Calculated properties

Ba3MnSb2O9 in P-3m1, Sn substituting for Sb, substitution level 1/4 / PBEsol+DMFT / maximum long-time d-shell magnetic moment in the paramagnetic phase: 4.751 Bohr magnetons / largest unscreened (instantaneous) d-shell local moment: 4.777 Bohr magnetons
Ca2CoO2Cl2 in I4/mmm / PBEsol+DMFT / maximum long-time d-shell magnetic moment in the paramagnetic phase: 2.814 Bohr magnetons / largest unscreened (instantaneous) d-shell local moment: 2.850 Bohr magnetons
FeCoNi6 in Fm-3m / PBEsol+DMFT / maximum long-time d-shell magnetic moment in the paramagnetic phase: 2.696 Bohr magnetons / largest unscreened (instantaneous) d-shell local moment: 2.885 Bohr magnetons
CoNiAg2 in P-6m2 / PBEsol+DMFT / maximum long-time d-shell magnetic moment in the paramagnetic phase: 1.570 Bohr magnetons / largest unscreened (instantaneous) d-shell local moment: 1.846 Bohr magnetons
CuCr2Te4 in I41/amd, Ga substituting for Cu, substitution level 1/4 / PBEsol+DMFT / maximum long-time d-shell magnetic moment in the paramagnetic phase: 3.372 Bohr magnetons / largest unscreened (instantaneous) d-shell local moment: 3.584 Bohr magnetons
Nb2AlN in P63/mmc, +1.2% biaxial strain parallel to (10-10) / PBEsol+DMFT / maximum long-time d-shell magnetic moment in the paramagnetic phase: 0.085 Bohr magnetons / largest unscreened (instantaneous) d-shell local moment: 1.692 Bohr magnetons / ratio of the quasiparticle effective mass to the band mass: 1.102
Ti2Te3 in R-3, -1.5% biaxial strain parallel to (10-10) / PBEsol+DMFT / maximum long-time d-shell magnetic moment in the paramagnetic phase: 0.372 Bohr magnetons / largest unscreened (instantaneous) d-shell local moment: 1.652 Bohr magnetons / ratio of the quasiparticle effective mass to the band mass: 1.326
Ba4CuAgAu2O8 in I4/mmm, at 5 gigapascals / PBEsol+DMFT / maximum long-time d-shell magnetic moment in the paramagnetic phase: 0.047 Bohr magnetons / largest unscreened (instantaneous) d-shell local moment: 0.783 Bohr magnetons / ratio of the quasiparticle effective mass to the band mass: 1.011
Co3NiAl2 in Cm / PBEsol+DMFT / maximum long-time d-shell magnetic moment in the paramagnetic phase: 0.499 Bohr magnetons / largest unscreened (instantaneous) d-shell local moment: 1.495 Bohr magnetons / ratio of the quasiparticle effective mass to the band mass: 1.685
La4Pd3PtP2As2O4 in Fmm2 / PBEsol+DMFT / maximum long-time d-shell magnetic moment in the paramagnetic phase: 0.024 Bohr magnetons / largest unscreened (instantaneous) d-shell local moment: 0.793 Bohr magnetons / ratio of the quasiparticle effective mass to the band mass: 1.015
MnFePt4Ga2 in P4/mmm / PBEsol+DMFT / maximum long-time d-shell magnetic moment in the paramagnetic phase: 3.868 Bohr magnetons / largest unscreened (instantaneous) d-shell local moment: 3.973 Bohr magnetons
Ta2Ru in C2/m, -2.4% uniaxial strain along [100] / PBEsol+DMFT / maximum long-time d-shell magnetic moment in the paramagnetic phase: 0.101 Bohr magnetons / largest unscreened (instantaneous) d-shell local moment: 1.520 Bohr magnetons / ratio of the quasiparticle effective mass to the band mass: 1.064
2H-niobium diselenide, +4.5% biaxial strain parallel to (0001) / PBEsol+DMFT / maximum long-time d-shell magnetic moment in the paramagnetic phase: 0.367 Bohr magnetons / largest unscreened (instantaneous) d-shell local moment: 1.722 Bohr magnetons / ratio of the quasiparticle effective mass to the band mass: 1.275
TiAlTa2O8 in I-4 / PBEsol+DMFT / maximum long-time d-shell magnetic moment in the paramagnetic phase: 0.941 Bohr magnetons / largest unscreened (instantaneous) d-shell local moment: 1.358 Bohr magnetons
MnPtNi2 in I-4m2 / PBEsol+DMFT (remark: not the ground state) / maximum long-time d-shell magnetic moment in the paramagnetic phase: 3.638 Bohr magnetons / largest unscreened (instantaneous) d-shell local moment: 3.788 Bohr magnetons
MoTlOF2 in P4/mmm, P4/mmm order / PBEsol+DMFT / maximum long-time d-shell magnetic moment in the paramagnetic phase: 1.582 Bohr magnetons / largest unscreened (instantaneous) d-shell local moment: 2.096 Bohr magnetons / ratio of the quasiparticle effective mass to the band mass: 3.408